DFT results

AgCu5Sn2 (Pmm2) | r²SCAN | unit cell volume (Z = 1) 119.3 Å³
LaSc (P4/mmm) | MACE-MPA-0 (machine-learned potential) | volume of the unit cell (Z = 1) 61.80 Å³